Simulation summary

Formula & Space group & System & Method & Remark & Result \\
\hline
lutetium rhodium carbide LuRh$_3$C & Pm$\bar{3}$m & holes in the valence band & r2SCAN+SOC & The undoped crystal's own electrons and holes change the coefficient by 10 μV/K or more up to 10²⁰ per cm³ at 300 K, up to 10²¹ at 600 K and up to 10²¹ at 900 K, and the second set's often at heavier doping and lower temperature too. Those values, of which some even have their sign reversed, hang on the overlap, and on giving electrons and holes the same relaxation time. r2SCAN can close a real gap. HSE06 gives these bands no gap & max. power factor/τ (T = 300 K) 17 ×10¹⁰ W/(m K² s); max. power factor/τ (T = 600 K) 29 ×10¹⁰ W/(m K² s); max. power factor/τ (T = 900 K) 32 ×10¹⁰ W/(m K² s) \\
K$_3$B$_6$O$_{10}$Cl & R3m & conduction electrons & HSE06+SOC & - & max. power factor/τ (T = 300 K) 3.0 ×10¹⁰ W/(m K² s); max. power factor/τ (T = 600 K) 8.4 ×10¹⁰ W/(m K² s); max. power factor/τ (T = 900 K) 15 ×10¹⁰ W/(m K² s) \\
KMgSb & P4/nmm & electrons & r2SCAN+SOC & - & largest ratio of power factor to scattering time at room temperature with a thermopower of at least 100 μV/K in magnitude 3.5 ×10¹⁰ W/(m K² s); largest ratio of power factor to scattering time at 600 K with a thermopower of at least 100 μV/K in magnitude 38 ×10¹⁰ W/(m K² s) \\
alpha-Ag$_3$VO$_4$ & - & conduction electrons & HSE06+SOC & - & max. power factor/τ (T = 300 K) 7.8 ×10¹⁰ W/(m K² s); max. power factor/τ (T = 600 K) 19 ×10¹⁰ W/(m K² s); max. power factor/τ (T = 900 K) 28 ×10¹⁰ W/(m K² s) \\
magnesium cadmium sulfide Mg$_3$CdS$_4$ & P$\bar{4}$3m & holes in the valence band & HSE06+SOC & - & max. power factor/τ (T = 300 K) 25 ×10¹⁰ W/(m K² s); max. power factor/τ (T = 600 K) 64 ×10¹⁰ W/(m K² s); max. power factor/τ (T = 900 K) 85 ×10¹⁰ W/(m K² s) \\
barium calcium selenide Ba$_3$CaSe$_4$ & Cmmm & conduction electrons & HSE06+SOC & - & max. power factor/τ (T = 300 K) 9.4 ×10¹⁰ W/(m K² s); max. power factor/τ (T = 600 K) 28 ×10¹⁰ W/(m K² s); max. power factor/τ (T = 900 K) 51 ×10¹⁰ W/(m K² s) \\
C$_4$H$_5$LiO$_2$ & C2/c & holes in the valence band & HSE06+SOC & - & max. power factor/τ (T = 300 K) 6.8 ×10¹⁰ W/(m K² s) \\
Sr2InTaO6 & I4/m & holes & r2SCAN+SOC & - & max. power factor/τ (T = 300 K) 32 ×10¹⁰ W/(m K² s); max. power factor/τ (T = 600 K) 40 ×10¹⁰ W/(m K² s); max. power factor/τ (T = 900 K) 44 ×10¹⁰ W/(m K² s) \\
barium strontium tantalum oxide Ba$_3$SrTa$_2$O$_9$ & P$\bar{3}$m1 & conduction electrons & r2SCAN+SOC & - & max. power factor/τ (T = 300 K) 21 ×10¹⁰ W/(m K² s); max. power factor/τ (T = 600 K) 49 ×10¹⁰ W/(m K² s); max. power factor/τ (T = 900 K) 68 ×10¹⁰ W/(m K² s) \\
CdGa$_4$As$_4$S & R3m & holes in the valence band & r2SCAN+SOC & The undoped crystal's own electrons and holes change the coefficient by 10 μV/K or more up to 10¹⁸ per cm³ at 900 K, and the second set's often at heavier doping and lower temperature too. Those values hang on the gap, and on giving electrons and holes the same relaxation time. r2SCAN usually makes a gap too narrow. HSE06 gives these bands a gap of 1.17 eV & largest ratio of power factor to scattering time at room temperature with a thermopower of at least 100 μV/K in magnitude 2.2 ×10¹⁰ W/(m K² s); largest ratio of power factor to scattering time at 600 K with a thermopower of at least 100 μV/K in magnitude 9.5 ×10¹⁰ W/(m K² s) \\
Ga7AlAs8 & F-43m & electrons & HSE06+SOC & - & max. power factor/τ (T = 300 K) 6.3 ×10¹⁰ W/(m K² s); max. power factor/τ (T = 600 K) 32 ×10¹⁰ W/(m K² s); max. power factor/τ (T = 900 K) 76 ×10¹⁰ W/(m K² s) \\
Y(SeO$_4$)F & C2/m & conduction electrons & HSE06+SOC & - & max. power factor/τ (T = 300 K) 6.7 ×10¹⁰ W/(m K² s); max. power factor/τ (T = 600 K) 19 ×10¹⁰ W/(m K² s); max. power factor/τ (T = 900 K) 28 ×10¹⁰ W/(m K² s) \\
BaGeSi$_3$O$_9$ & P$\bar{6}$c2 & conduction electrons & r2SCAN+SOC & - & largest ratio of power factor to scattering time at 900 K with a thermopower of at least 100 μV/K in magnitude 16 ×10¹⁰ W/(m K² s) \\
Bi$_2$Se$_2$S & R3m & holes in the valence band & r2SCAN+SOC & The undoped crystal's own electrons and holes change the coefficient by 10 μV/K or more up to 10¹⁸ per cm³ at 300 K, up to 10¹⁹ at 600 K and up to 10²⁰ at 900 K, and the second set's often at heavier doping and lower temperature too. Those values, of which some even have their sign reversed, hang on the gap, and on giving electrons and holes the same relaxation time. r2SCAN usually makes a gap too narrow. HSE06 gives these bands a gap of 0.38 eV & max. power factor/τ (T = 300 K) 18 ×10¹⁰ W/(m K² s); max. power factor/τ (T = 600 K) 45 ×10¹⁰ W/(m K² s); max. power factor/τ (T = 900 K) 79 ×10¹⁰ W/(m K² s) \\
chalcopyrite ZnGeAs2 & I-42d & electrons & HSE06+SOC & - & max. power factor/τ (T = 300 K) 11 ×10¹⁰ W/(m K² s); max. power factor/τ (T = 600 K) 40 ×10¹⁰ W/(m K² s); max. power factor/τ (T = 900 K) 78 ×10¹⁰ W/(m K² s) \\
Ba$_2$Sr$_3$CaMg$_2$Si$_4$O$_{16}$ & Pm & conduction electrons & r2SCAN+SOC & - & max. power factor/τ (T = 300 K) 3.4 ×10¹⁰ W/(m K² s); max. power factor/τ (T = 600 K) 11 ×10¹⁰ W/(m K² s); max. power factor/τ (T = 900 K) 20 ×10¹⁰ W/(m K² s) \\